First-principles data

[r2SCAN+rVV10] IrPdSe4 in #10: E_above_hull = 15 meV atom⁻¹, cohesive energy E_c = 4.16 eV per atom, density of states at the Fermi level = 0.28 per eV per atom, bare electronic specific heat coefficient γ = 4.02 mJ/(mol K²), calculated density = 8.56 g/cm3, formation energy per atom including spin-orbit coupling = -0.355 eV per atom
[r2SCAN+rVV10] MnVS4 in P2/m: E_above_hull = 32 meV atom⁻¹, cohesive energy E_c = 4.35 eV per atom, density of states at the Fermi level = 0.25 per eV per atom, bare electronic specific heat coefficient γ = 3.54 mJ/(mol K²), calculated density = 3.61 g/cm3
[r2SCAN+rVV10] Y4AsTeSe2 in P2/m: E_above_hull = 36 meV atom⁻¹, cohesive energy E_c = 5.43 eV per atom, density of states at the Fermi level = 0.38 per eV per atom, bare electronic specific heat coefficient γ = 7.20 mJ/(mol K²), calculated density = 5.89 g/cm3, formation energy per atom including spin-orbit coupling = -1.889 eV per atom
[r²SCAN] IrSiSr in #64: E_above_hull = 0.0 meV atom⁻¹, cohesive energy E_c = 5.39 eV per atom, density of states at the Fermi level = 0.28 per eV per atom, bare electronic specific heat coefficient γ = 2.01 mJ/(mol K²), calculated density = 7.03 g/cm3, formation energy per atom including spin-orbit coupling = -0.855 eV per atom
[r²SCAN] CaPdSn2Zn in #119: E_above_hull = 82 meV atom⁻¹, cohesive energy E_c = 3.33 eV per atom, density of states at the Fermi level = 0.36 per eV per atom, bare electronic specific heat coefficient γ = 4.25 mJ/(mol K²), calculated density = 6.55 g/cm3, formation energy per atom including spin-orbit coupling = -0.492 eV per atom
[r²SCAN] Si6Sr in #63: E_above_hull = 105 meV atom⁻¹, cohesive energy E_c = 4.33 eV per atom, density of states at the Fermi level = 0.26 per eV per atom, bare electronic specific heat coefficient γ = 4.20 mJ/(mol K²), calculated density = 3.15 g/cm3
[r²SCAN] Au2RhZn3Zr3 in #189: E_above_hull = 47 meV atom⁻¹, cohesive energy E_c = 4.31 eV per atom, density of states at the Fermi level = 0.55 per eV per atom, bare electronic specific heat coefficient γ = 11.70 mJ/(mol K²), calculated density = 10.2 g/cm3, formation energy per atom including spin-orbit coupling = -0.578 eV per atom
[r²SCAN] Al8Cr4Sm in #139: E_above_hull = 0.0 meV atom⁻¹, density of states at the Fermi level = 0.27 per eV per atom, bare electronic specific heat coefficient γ = 8.3 mJ/(mol K²), calculated density = 4.47 g/cm3, net non-4f magnetic moment = 0.00 μB per formula unit
[r²SCAN] SeY2Zn in #166: E_above_hull = 58 meV atom⁻¹, cohesive energy E_c = 4.23 eV per atom, density of states at the Fermi level = 0.51 per eV per atom, bare electronic specific heat coefficient γ = 4.84 mJ/(mol K²), calculated density = 5.43 g/cm3
[r²SCAN] MoNi2Rh in I-4m2: E_above_hull = 25 meV atom⁻¹, cohesive energy E_c = 5.20 eV per atom, density of states at the Fermi level = 0.78 per eV per atom, bare electronic specific heat coefficient γ = 7.36 mJ/(mol K²), calculated density = 10.53 g/cm3
[r²SCAN] AgIn12Sr4 in #229: E_above_hull = 66 meV atom⁻¹, cohesive energy E_c = 2.68 eV per atom, density of states at the Fermi level = 0.48 per eV per atom, bare electronic specific heat coefficient γ = 19.2 mJ/(mol K²), calculated density = 6.50 g/cm3
[r²SCAN] Al3Ca4Cu2 in #12: E_above_hull = 53 meV atom⁻¹, cohesive energy E_c = 3.20 eV per atom, density of states at the Fermi level = 0.48 per eV per atom, bare electronic specific heat coefficient γ = 10.17 mJ/(mol K²), calculated density = 2.83 g/cm3
[r²SCAN] CuSn3Sr2 in #69: E_above_hull = 11 meV atom⁻¹, cohesive energy E_c = 3.44 eV per atom, density of states at the Fermi level = 0.20 per eV per atom, bare electronic specific heat coefficient γ = 2.76 mJ/(mol K²), calculated density = 5.55 g/cm3, formation energy per atom including spin-orbit coupling = -0.567 eV per atom
[r²SCAN] MgO12Ru3Sr4 in #229: E_above_hull = 41 meV atom⁻¹, cohesive energy E_c = 5.32 eV per atom, density of states at the Fermi level = 0.08 per eV per atom, bare electronic specific heat coefficient γ = 3.6 mJ/(mol K²), calculated density = 5.92 g/cm3
[r²SCAN] Ge6La2Zn in #64: E_above_hull = 0.0 meV atom⁻¹, cohesive energy E_c = 4.16 eV per atom, density of states at the Fermi level = 0.33 per eV per atom, bare electronic specific heat coefficient γ = 7.11 mJ/(mol K²), calculated density = 6.57 g/cm3
[r²SCAN] AuNi4Sc5 in #123: E_above_hull = 11 meV atom⁻¹, cohesive energy E_c = 4.75 eV per atom, density of states at the Fermi level = 0.73 per eV per atom, bare electronic specific heat coefficient γ = 17.2 mJ/(mol K²), calculated density = 6.67 g/cm3, formation energy per atom including spin-orbit coupling = -0.543 eV per atom